AlLaBaTe4 (P21/m, no. 11) by r²SCAN+rVV10 => magnitude of the La quadrupole coupling constant 42.7 MHz, highest ν_NQR(La) 8.33 MHz, Vzz(Al) -0.34 ×10²¹ V/m², Al-site field-gradient asymmetry parameter 0.79, magnitude of the Al quadrupole coupling constant 1.22 MHz, highest ν_NQR(Al) 0.334 MHz
Ru2Fe2Sr8O13 (C2/m, no. 12), T/K = 300 by r²SCAN+U => κL 3.9 W m-1 K-1, κL (isotopically pure) 3.9 W m-1 K-1, lattice thermal conductivity of a polycrystal with 100 nm grains 2.8 W m-1 K-1, lattice component of thermal diffusivity 1.6 mm²/s, constant-volume heat capacity 2.38 MJ/(m³ K), anharmonic phonon linewidth as a percentage of phonon frequency (weighted by heat capacity) 2.5
Au2Li (Cmcm, no. 63) by r2SCAN => reflectivity (450 nm) 54 %, reflectivity (550 nm) 71 %, reflectivity (633 nm) 71 %, reflectivity (650 nm) 71 %
beta-Si3N4, Al_Si–B_Si complex by HSE06 => binding energy (Al_Si (q = 0) + B_Si (q = 0) ⇌ (Al_Si–B_Si) (q = 0), positive means attraction) 0.84 eV, binding energy (Al_Si (q = -1) + B_Si (q = 0) ⇌ (Al_Si–B_Si) (q = -1), positive means attraction) 0.39 eV, binding energy (Al_Si (q = -1) + B_Si (q = -1) ⇌ (Al_Si–B_Si) (q = -2), positive means attraction) -0.56 eV
Cs3GeF7 (P4/mbm) by r2SCAN => static dielectric constant ε0 8.0
Zr2S (P63/mmc), -1.5% uniaxial strain along [0001] by r2SCAN => lattice constant a 3.462 Å, lattice constant c 11.74 Å, theoretical density 5.844 g/cm³, avg. NN distance rNN 2.641 Å, min. Zr–1NN distance 2.641 Å, maximum first-shell Zr–neighbour separation r_max 2.641 Å
Bi3RhLa6Se2 (C2/m, no. 12) by r2SCAN (remark: the magnetic order is undecided) => maximum magnetic moment on an individual atom 0.10 μ_B, μ_0M_s 0.05 T, modulus of the electron spin polarization P(EF) 25 %
Bi2FeCe4 (I4/mmm, no. 139) by r²SCAN+rVV10 => absolute value of the spin moment μS at the Fe site (SOC included) 0.24 μ_B, total spin magnetic moment with spin-orbit coupling 3.62 μB per formula unit
AuAgO2 (P21/c, no. 14), C_O center, chemical potentials set by the host's decomposition products by r²SCAN with HSE06 band edges (remark: further charges may be stable) => formation energy at the VBM for charge state 0 7.32 eV, formation energy at the VBM for charge state -1 8.72 eV
VCr2B4 (Immm) by r2SCAN => K0 224 GPa
rhombohedral Bi2Te3 (R-3m, no. 166), V_Te center, Wyckoff 6c, x = 0, y = 0, z = 0.21 by r²SCAN+rVV10 with HSE06 band edges (remark: further charges may be stable) => ZPL position for electron capture by a center of charge +1 0.50 eV, Franck-Condon shift dFC for capture of an electron by a center of charge +1 0.29 eV, ⟨ħω⟩ (e⁻ capture, initial q = +1) 8 meV, HR factor S, lower limit (e⁻ capture, charge state +1) 37.8, classical nonradiative multiphonon (NMP) barrier for electron capture in charge state +1 0.04 eV
La2NiGa3 (Cm) by r2SCAN => lanthanum 5d occupation number per atom 2.2, occupied La 5d band center relative to the Fermi level -2.19 eV, lanthanum 4f occupation number per atom 0.2, occupied La 4f band center relative to the Fermi level -1.31 eV, nickel 3d occupation number per atom 8.8, occupied Ni 3d band center relative to the Fermi level -1.44 eV
LaRb2CsI6 (R3, no. 146) by r2SCAN => softest optical mode frequency at q = 0 (negative if unstable) 22.17 1/cm, mean clamped-ion dielectric constant 2.801, orientationally averaged refractive index in the long-wavelength limit 1.673, signed birefringence (nε − nω) 0.000
Ti5Mn3CaSr7O24 (Cm, no. 8) by r²SCAN+U shifted to the HSE06 gap => calculated optical absorption onset relative to Eg 0.44 eV, energy at which direct absorption first reaches 10 per micrometre 2.98 eV, linear absorption coefficient (direct transitions, 589 nm) 0.00 per μm, η_max of an ideal 0.5 μm thick solar cell (direct transitions only) 10.7 %
Ni2CoW (I-4m2, no. 119) by r2SCAN => max. atomic-sphere spin moment ms 1.04 μ_B
BeCd3Te4 (P-43m, no. 215) by derived from AMSET without the carriers' screening of phonons (r²SCAN's bands fitted to HSE06's, with spin-orbit coupling), and from the phonons' Boltzmann equation (r²SCAN+rVV10) => peak p-type ZT at 600 K with the lattice thermal conductivity scaled from 300 K 0.314
Ca2Rh4ZnAs3 (P-4m2) by r2SCAN => CIELAB lightness L* 79, CIE a* 1, CIELAB yellow-blue coordinate b* 4, chroma (C*ab) 4
CsGa3(SeO3)2F6 (P63mc) by r2SCAN => avg. Bader charge (Cs) 0.94 e, avg. Bader charge (Ga) 2.16 e, avg. Bader charge (Se) 2.15 e, avg. Bader charge (O) -1.17 e, avg. Bader charge (F) -0.78 e
Pd6ZnSb2 (P-62m) by r2SCAN => Vzz(Zn) 0.17 ×10²¹ V/m², Zn-site field-gradient asymmetry parameter 0.00, magnitude of the Zn quadrupole coupling constant 0.500 MHz, highest ν_NQR(Zn) 0.150 MHz, Vzz(Sb) 14.8 ×10²¹ V/m², Sb-site field-gradient asymmetry parameter 0.00
PtNiO4 (P-3m1, no. 164), 3/3 superlattice by r²SCAN+rVV10 => hole effective mass (harmonic mean over directions) 2.549 m₀
CoSb2S2O4F12 (P-1, no. 2) by r²SCAN+U+rVV10 => elastic stiffness constant C45 0.9 GPa, elastic stiffness constant C46 0.6 GPa, elastic stiffness constant C56 -4.2 GPa
RbH4Cl (Pmmn, no. 59) by r2SCAN => enthalpy of formation -0.71 eV/atom
SnZnCo (Pnma, no. 62) by r2SCAN => Fermi-level density of states g(EF) in the presence of SOC 0.55 per eV per atom
SnSrO3 (Cmcm, no. 63) by r²SCAN+D3(BJ)-ATM => calculated band gap 3.14 eV; vs experiment: SnSrO3 (Pnma): band gap 4.16 eV